DFT results

GaH3 (#227); PET-OMat-S (machine-learned potential); cell volume V: 813.1 Å³; number of formula units Z: 16
NaK5P2 (#156); PET-OMat-S (machine-learned potential); unit-cell volume: 276.9 Å³; number of atoms in the cell: 8; volume per atom: 34.61 Å³
MgCdZn2 (#119); PET-OMat-S (machine-learned potential); unit-cell volume: 148.0 Å³; number of formula units Z: 2; volume per atom: 18.50 Å³
YP (#225); CHGNet 0.3.0 (machine-learned potential); conventional cell volume (Z = 4): 183.0 Å³
Ru2AuAl3 (#164); r2SCAN meta-GGA; volume of the unit cell (6 atoms): 82.98 Å³
CsKCl2 (#123); DFT (PBE); cell volume V (4 atoms): 155.9 Å³
cubic perovskite BaBiO3; DFT (PBEsol); unit cell volume: 82.70 Å³; number of formula units Z: 1
NbCd3 (#221); optPBE-vdW; cell volume V (Z = 1): 80.65 Å³
YPt2Zn (#123); r2SCAN meta-GGA; unit cell volume: 69.96 Å³; number of formula units Z: 1; volume per atom: 17.49 Å³
Ni2GeSi (#31); DFT (PBEsol); unit cell volume: 99.74 Å³; number of atoms in the cell: 8
Hf3Mn2Fe (P4/mmm); DFT (PBEsol); cell volume V (6 atoms): 90.67 Å³
ZnPuF5 (#15); r2SCAN+U; unit cell volume (28 atoms): 441.8 Å³
In2TeS (#123); r2SCAN meta-GGA; unit-cell volume: 106.5 Å³; number of atoms in the cell: 4
Cd2Zn2Se3Te (#5); r2SCAN meta-GGA; cell volume (16 atoms): 432.8 Å³
AgTaS3 (#144); r2SCAN meta-GGA; volume of the conventional unit cell (Z = 6): 651.3 Å³
Ag2LiRhH6 (#225); r2SCAN+D3(BJ)-ATM; cell volume: 342.6 Å³; number of formula units Z: 4
B6N5P (#146); DFT (PBEsol); volume of the conventional unit cell (hexagonal axes): 244.8 Å³; number of atoms in the cell: 36; volume per atom: 6.800 Å³
Y2ZrInO (#123); r2SCAN meta-GGA; cell volume V: 103.1 Å³; number of formula units Z: 1; volume per atom: 20.62 Å³
Sc2Ni2Pb (#65); r2SCAN meta-GGA; unit cell volume: 179.3 Å³; number of atoms in the cell: 10; volume per atom: 17.93 Å³
Hg2MnTe3 (#44); r2SCAN meta-GGA; cell volume V (Z = 2): 407.3 Å³
CoRuF6 (#2); r2SCAN+U+rVV10; volume of the unit cell: 96.00 Å³; number of formula units Z: 1
ZrNbRuC (P63mc); r2SCAN-L; volume of the unit cell (8 atoms): 117.9 Å³
SrBa2PbTe4 (#10); r2SCAN meta-GGA; cell volume: 321.0 Å³; number of atoms in the cell: 8; volume per atom: 40.12 Å³
NaZn4As3 (#166); r2SCAN meta-GGA; unit cell volume (hexagonal axes): 485.3 Å³; number of formula units Z: 3
Zr3TiC2Ga2 (P3m1); r2SCAN meta-GGA; unit cell volume: 129.5 Å³; number of atoms in the cell: 8; volume per atom: 16.19 Å³
Nb2WMo4 (#42); PET-OMat-S (machine-learned potential); cell volume V: 461.5 Å³; number of atoms in the cell: 28
LaPdZn4 (#51); r2SCAN meta-GGA; unit cell volume: 225.1 Å³; number of formula units Z: 2
Cs2Mn6O13 (#12); PBE+U; unit cell volume (Z = 2): 558.6 Å³
GeSiSe3 (#14); optB86b-vdW; volume of the unit cell: 507.4 Å³; number of formula units Z: 4; volume per atom: 25.37 Å³
Cs8KYZr3As8 (#5); r2SCAN meta-GGA; unit cell volume: 1685 Å³; number of formula units Z: 2; volume per atom: 40.12 Å³
Nb2AlC MAX phase (#194); r2SCAN meta-GGA; unit cell volume: 116.2 Å³; number of formula units Z: 2
zinc-blende AlP (#216); r2SCAN meta-GGA; cell volume V: 163.9 Å³; number of formula units Z: 4; volume per atom: 20.48 Å³